Simulation summary

## alpha-thorium
r²SCAN results
theoretical band gap with spin-orbit coupling: 0.00 eV
expt.: band gap = 0 eV (a metal, no gap)

## In2Ga4Sn (Cmmm, No. 65)
r²SCAN results
theoretical band gap with spin-orbit coupling: 0.00 eV